Computed values

formula	space group	case	method	remark	result
chalcopyrite BeSiP2	-	H(i) defect	r²SCAN with HSE06 band edges	-	(+/−) defect level above the top of the valence band 1.34 eV; (+/−) defect level below the bottom of the conduction band 0.54 eV
Cd3BeTe4	#215	Al(Be) defect, at the chemical potential limit most favorable to the defect	r²SCAN+rVV10 with HSE06 band edges	-	formation energy at the VBM for charge state +1 -1.12 eV; formation energy at the VBM for charge state 0 0.96 eV; formation energy at the VBM for charge state -1 3.27 eV
alpha-trisilicon tetranitride	#159	P(N) defect, Wyck. 6c, x/a = 0.0, y/b = 0.69, z/c = 0.04	r²SCAN with HSE06 band edges	-	(2+/+) defect level above the top of the valence band 0.42 eV; (2+/+) defect level below the bottom of the conduction band 5.71 eV; (+/0) defect level above the top of the valence band 1.13 eV; (+/0) defect level below the bottom of the conduction band 5.01 eV; (0/2−) defect level above the top of the valence band 5.09 eV; (0/2−) defect level below the bottom of the conduction band 1.04 eV
TiHfN2	R-3m	at 2 GPa	TM	-	density of states N(E) averaged over approximately EF ± 0.2 eV 0.391 states/eV per atom; mean Fermi velocity ⟨vF⟩ 6.538 10⁵ m/s
TiWS2Te2	#187	-	HLE17	-	magnetization M 0.02 μ_B/atom
CdHg6Te7	#1	neutral Cd(Hg) defect (site 4 of 6), 28 atoms per supercell, pure elements as reference	AM05	doubtful: it includes the strain energy of another functional's geometry	E_f -0.24 eV
NaInSn2F8	#10	-	r²SCAN + spin-orbit coupling	-	spin splitting of the valence band 0.00 meV; valence-band spin-splitting coefficient α 0.00 eV Å; spin splitting of the conduction band 0.00 meV; spin-splitting parameter α of the conduction band 0.00 eV Å
K3NaRe2O9	P63/mmc	-	r2SCAN meta-GGA	-	electron effective mass in the ab plane 6.7 mₑ; effective electron mass in the c direction 1.5 mₑ
CaCoRuB2	#119	-	r2SCAN meta-GGA	-	worst-axis ρ0λ 28.8 ×10⁻¹⁶ Ω m²
AlTiN2	#123	-	r2SCAN meta-GGA	-	rms atomic displacement of aluminum per Cartesian direction at 298 K 0.062 Å; rms atomic displacement of titanium per Cartesian direction at 298 K 0.053 Å; rms atomic displacement of nitrogen per Cartesian direction at 298 K 0.057 Å
(N2H5)(H2PO4)	#19	-	r²SCAN+rVV10 shifted to the HSE06 gap	-	refractive index along the a axis at 589 nm 1.56; refractive index at 589 nm for light polarized along b 1.57; RI at 589 nm (along c) 1.56
cubic cesium strontium chloride	-	electrons	r²SCAN + spin-orbit coupling	-	thermopower S with 1e+18 carriers/cm³ at room temperature -382 uV/K; thermopower S with 1e+19 carriers/cm³ at room temperature -194 uV/K; thermopower S with 1e+20 carriers/cm³ at room temperature -59 uV/K
AuHf7O16	P1	(10-1) surface	r2SCAN meta-GGA	may be polar	surface energy γ 1.38 J/m²
2H-silver cobaltite	#194	Ag(i) defect, at the chemical potential limit most favorable to the defect	r²SCAN with HSE06 band edges	-	formation energy at the VBM for charge state +1 3.55 eV
KPrSiSe4	#4	-	r²SCAN+rVV10 and r²SCAN	signs depend on the cell's orientation	e14 0.00 C/m²; e16 -0.04 C/m²; e21 0.11 C/m²; e22 0.54 C/m²; e23 -0.07 C/m²; e25 -0.01 C/m²
SrSb2Sc2O7	#155	-	DFT (PBEsol)	-	Debye temperature from elastic constants 231.4 K
UHf4C5	#166	neutral Vac(C) defect, C-rich conditions	r2SCAN meta-GGA	-	E_f 1.51 eV
2H-YCuO2	-	-	r2SCAN meta-GGA	-	direction-averaged coefficient of linear thermal expansion (CLTE) at room temperature 2.5 10⁻⁶/K; mean coefficient of linear thermal expansion from 300 to 1000 K 3.7 10⁻⁶/K; mean linear CTE at room temperature (full QHA) 2.6 10⁻⁶/K; Grüneisen parameter γ at room temperature 0.42; (∂P/∂T)_V at room temperature 0.92 MPa/K; zero-point volume expansion 0.55 % of volume
tetragonal Pt2Si(112) on tetragonal CaHBr(001)	-	-	r²SCAN+rVV10	this method failed a lab check: work of separation	work of separation (WoS) 0.31 J/m²
orthorhombic FeAs2(010) on orthorhombic Cu2MgSiS4(110)	-	-	r²SCAN+rVV10	-	work of separation (WoS) 0.72 J/m²; shortest nearest-neighbour distance across the interface 2.34 Å; dipole-induced potential shift at the interface 0.16 eV
Zr3Hf2S7Se3	#156	-	PET-OMAD-S+D3(BJ) (machine-learned potential)	-	formation energy -1.59 eV per atom
MnFe3Se4	#111	P(Se) defect, substitution level 1/16	PBEsol+DMFT	-	max. long-lived d moment (PM state) 1.856 μ_B; max. d-shell μ_inst 2.530 μ_B
BaGa2Se4	#66	temperature: 300	Boltzmann equation in the hybrid HSE06	-	average lattice thermal conductivity at room temperature from the Boltzmann transport equation (HSE06) 2.06 W/mK; lattice contribution to the thermal conductivity at room temperature, minimized over direction (Boltzmann equation, HSE06 hybrid functional) 1.18 W/mK; anisotropy factor κ_lat(max)/κ_lat(min) at room temperature from the BTE with the HSE06 hybrid functional 3.17; phonon ⟨Γ/ω⟩ at room temperature (HSE06, BTE) 1.79 %; HSE06 BTE fraction of phonon thermal conductivity arising from intermode tunneling at room temperature 4.78 %
Ca3Zn2As4	#12	-	r2SCAN meta-GGA	-	K0 57 GPa
Ti4SnC2P	#187	-	r2SCAN meta-GGA	-	density of states N(E) averaged over approximately EF ± 0.4 eV 0.368 states/eV per atom
Sc6Sn2O	#225	-	r2SCAN meta-GGA	-	Fermi-level DOS projected onto Sc 3d orbitals (per eV per Sc atom) 0.66; Fermi-level DOS projected onto Sn 5s orbitals (per eV per Sn atom) 0.008; Fermi-level DOS projected onto Sn 5p orbitals (per eV per Sn atom) 0.14; Fermi-level DOS projected onto O 2p orbitals (per eV per O atom) 0.062
disodium thiosulfate (Na2S2O3)	#14	-	r2SCAN meta-GGA	without LO-TO splitting	ω_max(Γ) 1161 cm^-1
Sc4MgAu5	P4/mmm	-	r2SCAN meta-GGA	-	interband ε2 at 0.5 eV 73; interband ε2 at 0.75 eV 33; interband ε2 at 1 eV 16; interband ε2 at 1.25 eV 11; interband ε2 at 1.5 eV 10; interband ε2 at 2 eV 8.3
LiCu3TiTe4	#215	biaxially strained by +3% in the (111) plane	HSEsol+SOC	-	lowest optical-branch frequency at the BZ center (negative for an imaginary mode) 57.10 cm^-1
ScAu2Al	#194	-	r2SCAN meta-GGA	-	bare conduction-electron plasma energy Ep 4.05 eV; lowest of the three principal unscreened plasma energies 3.25 eV; first (lowest) plasmon energy 12.10 eV; solar absorptance at zero transmittance 46 %; visible light transmission (VLT) through a 10 nm film 32 %; width of the energy range where the principal components of Re ε differ in sign 0.00 eV
Ti3GaN (010)	#63	top layer 2 Ti, then Ti	r2SCAN meta-GGA	-	work function 4.03 eV
KNaMnO2	#66	-	r²SCAN+U	-	maximum spin moment within an atomic sphere 3.92 μ_B; energy of the most stable non-altermagnetic spin configuration with respect to the most stable altermagnetic one -73 meV per magnetic atom